Simulation summary

[r²SCAN+rVV10] La2Ni2Te in P-6m2: interband imaginary permittivity ε″ at 3 eV = 13, interband imaginary permittivity ε″ at 5 eV = 6.8
[r²SCAN] La3Co2C2N3 in I4/mmm, No. 139: interband imaginary permittivity ε″ at 3 eV = 9.7, interband imaginary permittivity ε″ at 5 eV = 5.9
[r²SCAN] AlNi6Nb in P-6m2, No. 187: interband imaginary permittivity ε″ at 3 eV = 22, interband imaginary permittivity ε″ at 5 eV = 8.0
[r²SCAN] Ga4Yb in I4/mmm, No. 139: interband imaginary permittivity ε″ at 3 eV = 27, interband imaginary permittivity ε″ at 5 eV = 5.8
[r²SCAN] Zr2Pt9Ge in P4/mmm: interband imaginary permittivity ε″ at 0.5 eV = 15, interband imaginary permittivity ε″ at 0.75 eV = 17, interband imaginary permittivity ε″ at 1 eV = 24, interband imaginary permittivity ε″ at 1.25 eV = 41, interband imaginary permittivity ε″ at 1.5 eV = 35, interband imaginary permittivity ε″ at 2 eV = 33
[r²SCAN] InMnTa6 in Pm-3, No. 200: interband imaginary permittivity ε″ at 0.5 eV = 85, interband imaginary permittivity ε″ at 0.75 eV = 67, interband imaginary permittivity ε″ at 1 eV = 58, interband imaginary permittivity ε″ at 1.25 eV = 46, interband imaginary permittivity ε″ at 1.5 eV = 42, interband imaginary permittivity ε″ at 2 eV = 30
[r²SCAN] PdCa2Ge in Amm2, No. 38: interband imaginary permittivity ε″ at 3 eV = 11, interband imaginary permittivity ε″ at 5 eV = 5.6
[r²SCAN] Au8Sb in I4/mmm: interband imaginary permittivity ε″ at 3 eV = 8.4, interband imaginary permittivity ε″ at 5 eV = 5.3
[r²SCAN] InAuLaCa in F-43m, No. 216: interband imaginary permittivity ε″ at 3 eV = 4.6, interband imaginary permittivity ε″ at 5 eV = 4.8
[r²SCAN] CaSc3Pt8 in R3m: interband imaginary permittivity ε″ at 3 eV = 15, interband imaginary permittivity ε″ at 5 eV = 6.2
[r²SCAN] Mg4PtSi2 in R-3m: interband imaginary permittivity ε″ at 0.5 eV = 18, interband imaginary permittivity ε″ at 0.75 eV = 22, interband imaginary permittivity ε″ at 1 eV = 17, interband imaginary permittivity ε″ at 1.25 eV = 12, interband imaginary permittivity ε″ at 1.5 eV = 9.7, interband imaginary permittivity ε″ at 2 eV = 11
[r²SCAN] Zr5CuAl2 in Pbam: interband imaginary permittivity ε″ at 3 eV = 14, interband imaginary permittivity ε″ at 5 eV = 7.0
[r²SCAN] Zn3AuPt2Y3 in P-62m, No. 189: interband imaginary permittivity ε″ at 0.5 eV = 83, interband imaginary permittivity ε″ at 0.75 eV = 57, interband imaginary permittivity ε″ at 1 eV = 34, interband imaginary permittivity ε″ at 1.25 eV = 24, interband imaginary permittivity ε″ at 1.5 eV = 19, interband imaginary permittivity ε″ at 2 eV = 11
[r²SCAN] GaTiGe in Cmcm, No. 63: interband imaginary permittivity ε″ at 0.5 eV = 33, interband imaginary permittivity ε″ at 0.75 eV = 21, interband imaginary permittivity ε″ at 1 eV = 22, interband imaginary permittivity ε″ at 1.25 eV = 21, interband imaginary permittivity ε″ at 1.5 eV = 23, interband imaginary permittivity ε″ at 2 eV = 23
[r²SCAN] Ga3NiLa in I-4m2, No. 119: interband imaginary permittivity ε″ at 0.5 eV = 51, interband imaginary permittivity ε″ at 0.75 eV = 32, interband imaginary permittivity ε″ at 1 eV = 19, interband imaginary permittivity ε″ at 1.25 eV = 18, interband imaginary permittivity ε″ at 1.5 eV = 17, interband imaginary permittivity ε″ at 2 eV = 17
[r²SCAN] Co3Ni2 in P4/mmm: interband imaginary permittivity ε″ at 3 eV = 16, interband imaginary permittivity ε″ at 5 eV = 4.0
[r²SCAN] Al2AuPd9 in P4/mmm, No. 123: interband imaginary permittivity ε″ at 3 eV = 11, interband imaginary permittivity ε″ at 5 eV = 5.5
[r²SCAN] Sc5MgAl6 in Immm: interband imaginary permittivity ε″ at 3 eV = 15, interband imaginary permittivity ε″ at 5 eV = 8.3
[r²SCAN] Ga3Rh2Y3 in Cmcm, No. 63: interband imaginary permittivity ε″ at 3 eV = 10, interband imaginary permittivity ε″ at 5 eV = 6.6
[r²SCAN] Ag5LiCl8 in I-4, No. 82: interband imaginary permittivity ε″ at 0.5 eV = 7.9, interband imaginary permittivity ε″ at 0.75 eV = 5.5, interband imaginary permittivity ε″ at 1 eV = 4.2, interband imaginary permittivity ε″ at 1.25 eV = 2.4, interband imaginary permittivity ε″ at 1.5 eV = 1.6, interband imaginary permittivity ε″ at 2 eV = 1.0
[r²SCAN] L21 InAu2Nd: interband imaginary permittivity ε″ at 0.5 eV = 52, interband imaginary permittivity ε″ at 0.75 eV = 59, interband imaginary permittivity ε″ at 1 eV = 46, interband imaginary permittivity ε″ at 1.25 eV = 38, interband imaginary permittivity ε″ at 1.5 eV = 31, interband imaginary permittivity ε″ at 2 eV = 9.7
[r²SCAN] In8AgY2 in P4/mmm, No. 123: interband imaginary permittivity ε″ at 0.5 eV = 107, interband imaginary permittivity ε″ at 0.75 eV = 61, interband imaginary permittivity ε″ at 1 eV = 45, interband imaginary permittivity ε″ at 1.25 eV = 37, interband imaginary permittivity ε″ at 1.5 eV = 35, interband imaginary permittivity ε″ at 2 eV = 24
[r²SCAN] Sc8C3O in R-3m, No. 166: interband imaginary permittivity ε″ at 0.5 eV = 22, interband imaginary permittivity ε″ at 0.75 eV = 13, interband imaginary permittivity ε″ at 1 eV = 15, interband imaginary permittivity ε″ at 1.25 eV = 17, interband imaginary permittivity ε″ at 1.5 eV = 16, interband imaginary permittivity ε″ at 2 eV = 9.4
[r²SCAN] AgTmGe in P-62m, No. 189: interband imaginary permittivity ε″ at 0.5 eV = 15, interband imaginary permittivity ε″ at 0.75 eV = 11, interband imaginary permittivity ε″ at 1 eV = 18, interband imaginary permittivity ε″ at 1.25 eV = 24, interband imaginary permittivity ε″ at 1.5 eV = 23, interband imaginary permittivity ε″ at 2 eV = 18
[r²SCAN] Y8GeSe3S4 in R-3m, No. 166: interband imaginary permittivity ε″ at 3 eV = 4.5, interband imaginary permittivity ε″ at 5 eV = 5.2
[r²SCAN] Ga3Au9La in C2/m, No. 12: interband imaginary permittivity ε″ at 0.5 eV = 124, interband imaginary permittivity ε″ at 0.75 eV = 75, interband imaginary permittivity ε″ at 1 eV = 50, interband imaginary permittivity ε″ at 1.25 eV = 35, interband imaginary permittivity ε″ at 1.5 eV = 27, interband imaginary permittivity ε″ at 2 eV = 15
[r²SCAN] Sr3Ni2Ga9 in Immm: interband imaginary permittivity ε″ at 0.5 eV = 72, interband imaginary permittivity ε″ at 0.75 eV = 40, interband imaginary permittivity ε″ at 1 eV = 37, interband imaginary permittivity ε″ at 1.25 eV = 29, interband imaginary permittivity ε″ at 1.5 eV = 24, interband imaginary permittivity ε″ at 2 eV = 21
[r²SCAN+rVV10] In6PdSb2 in P-62m, No. 189: interband imaginary permittivity ε″ at 0.5 eV = 95, interband imaginary permittivity ε″ at 0.75 eV = 83, interband imaginary permittivity ε″ at 1 eV = 81, interband imaginary permittivity ε″ at 1.25 eV = 73, interband imaginary permittivity ε″ at 1.5 eV = 48, interband imaginary permittivity ε″ at 2 eV = 28
[r²SCAN] AuAs2 in C2/c, No. 15: interband imaginary permittivity ε″ at 0.5 eV = 25, interband imaginary permittivity ε″ at 0.75 eV = 17, interband imaginary permittivity ε″ at 1 eV = 13, interband imaginary permittivity ε″ at 1.25 eV = 8.3, interband imaginary permittivity ε″ at 1.5 eV = 7.6, interband imaginary permittivity ε″ at 2 eV = 16
[r²SCAN] Rh3Fe2 in I4/mmm, No. 139: interband imaginary permittivity ε″ at 0.5 eV = 20, interband imaginary permittivity ε″ at 0.75 eV = 35, interband imaginary permittivity ε″ at 1 eV = 40, interband imaginary permittivity ε″ at 1.25 eV = 43, interband imaginary permittivity ε″ at 1.5 eV = 44, interband imaginary permittivity ε″ at 2 eV = 26
[r²SCAN] PdAuGa4 in P4/mmm: interband imaginary permittivity ε″ at 0.5 eV = 47, interband imaginary permittivity ε″ at 0.75 eV = 36, interband imaginary permittivity ε″ at 1 eV = 27, interband imaginary permittivity ε″ at 1.25 eV = 18, interband imaginary permittivity ε″ at 1.5 eV = 14, interband imaginary permittivity ε″ at 2 eV = 12
[r²SCAN] Pd2IrPa in P4/mmm, No. 123: interband imaginary permittivity ε″ at 0.5 eV = 18, interband imaginary permittivity ε″ at 0.75 eV = 18, interband imaginary permittivity ε″ at 1 eV = 19, interband imaginary permittivity ε″ at 1.25 eV = 25, interband imaginary permittivity ε″ at 1.5 eV = 23, interband imaginary permittivity ε″ at 2 eV = 25